DFT results

[r²SCAN+rVV10] Br4Cl2K2Pd [No. 12]: unit cell volume (Z = 2) = 499.1 Å³, volume per atom = 27.73 Å³
[HSE03] silver selenide (Ag2Se) [No. 164]: unit cell volume (3 atoms) = 63.22 Å³
[GGA-PBEsol] Fe3Co4 [R3]: unit cell volume (hexagonal axes, Z = 3) = 226.4 Å³, volume per atom = 10.78 Å³
[TPSS] BiOY3 [No. 221]: unit cell volume = 110.3 Å³, number of formula units Z = 1
[GGA-PBEsol] Zr4Ni5Au3Sn4 [P-43m]: unit cell volume (16 atoms) = 268.5 Å³
[GGA-PBEsol] LiPrS2 [No. 166]: unit cell volume (hexagonal axes) = 249.3 Å³, number of formula units Z = 3, volume per atom = 20.77 Å³
[GGA-PBEsol] Br2O6Sr [No. 15]: unit cell volume = 580.0 Å³, number of atoms in the cell = 36
[PET-OMat-S (machine-learned potential)] FeMnO14Sb3Y3 [No. 166]: unit cell volume (hexagonal axes) = 839.1 Å³, number of formula units Z = 3
[r²SCAN+rVV10] C7H4O3S [No. 14]: unit cell volume = 642.6 Å³, number of atoms in the cell = 60
[HSE] IrO5Sr3 [No. 15]: unit cell volume = 529.2 Å³, number of formula units Z = 4
[r²SCAN+U] CuZnF4 [Cmmm]: unit cell volume (12 atoms) = 135.7 Å³
[r²SCAN] Rb2PdPtO4 [P1]: unit cell volume (24 atoms) = 516.1 Å³, volume per atom = 21.50 Å³